Compound	Space group	Method	Result
NbFeCoSi	No. 216	BEEF-vdW	unit-cell volume 202.6 Å³; number of formula units Z 4
Ta<sub>2</sub>CuRuNi<sub>2</sub>Ga<sub>2</sub>	No. 21	PBEsol	cell volume (16 atoms) 216.8 Å³